DFT results

| formula | symmetry | method | result |
|---|---|---|---|
| MgRuO4 | No. 14 | r²SCAN | conventional cell volume (Z = 2) 128.3 Å³; volume per atom 10.69 Å³ |
| SiOS | No. 19 | r²SCAN+rVV10 | conventional cell volume (12 atoms) 208.0 Å³ |
| HCoO2 | No. 63 | LDA | conventional cell volume (Z = 4) 116.6 Å³; volume per atom 7.290 Å³ |
| WSnS2Se2 | No. 187 | LDA | conventional cell volume (Z = 1) 121.0 Å³ |
| Cs2AuBr | No. 225 | vdW-DF3-opt2 | conventional cell volume (16 atoms) 612.0 Å³; volume per atom 38.25 Å³ |
| Mg3Cd2Se5 | No. 119 | r²SCAN+rVV10 | conventional cell volume 538.6 Å³; number of formula units Z 2 |
| CsRb2KH4 | No. 123 | PET-OMat-S (machine-learned potential) | conventional cell volume 226.6 Å³; number of formula units Z 1 |
| In4Al3P4As3 | No. 160 | MACE-MPA-0 (machine-learned potential) | conventional cell volume (hexagonal axes, Z = 3) 1054 Å³ |
| hexagonal zinc(II) selenide | - | Stillinger-Weber (force field) | conventional cell volume 91.09 Å³; number of atoms in the cell 4 |
| KScS2 | No. 164 | BEEF-vdW | conventional cell volume (4 atoms) 95.56 Å³ |
| ScRhO3 | No. 155 | r²SCAN | conventional cell volume (hexagonal axes) 333.0 Å³; number of formula units Z 6 |
| CoCu | Pm-3m | PET-OMat-S (machine-learned potential) | conventional cell volume (Z = 1) 22.66 Å³; volume per atom 11.33 Å³ |
| Y2Mn2Ga2Ge | No. 12 | PET-OMat-S (machine-learned potential) | conventional cell volume (14 atoms) 274.1 Å³ |
| Ba2SrIn | No. 123 | rev-vdW-DF2 | conventional cell volume (Z = 1) 191.8 Å³ |
| Ga4NAs3 | P3m1 | r²SCAN | conventional cell volume (8 atoms) 158.6 Å³; volume per atom 19.83 Å³ |
| Ba2Ag2Cd2S5 | No. 12 | PET-OMAD-S+D3(BJ) (machine-learned potential) | conventional cell volume (Z = 2) 490.7 Å³; volume per atom 22.31 Å³ |
| K2IClF2 | No. 107 | r²SCAN | conventional cell volume 301.5 Å³; number of formula units Z 2 |
| CsCl-type IrAl | - | r²SCAN | conventional cell volume 26.80 Å³; number of formula units Z 1 |
| rutile TiO2 | P42/mnm | Buckingham (force field) | conventional cell volume (6 atoms) 60.73 Å³ |
| Cu5Al25TeS39 | P1 | r²SCAN+rVV10 | conventional cell volume 1424 Å³; number of formula units Z 1 |
| TiV2O4 | No. 227 | r²SCANh | conventional cell volume (56 atoms) 609.8 Å³ |
| Zr2CN4 | No. 164 | PBEsol | conventional cell volume 86.46 Å³; number of formula units Z 1; volume per atom 12.35 Å³ |
| Ti2ReIn | No. 225 | r²SCAN | conventional cell volume (Z = 4) 266.1 Å³; volume per atom 16.63 Å³ |
| SnGeSe2 | Pmc21 | rev-vdW-DF2 | conventional cell volume 203.4 Å³; number of formula units Z 2 |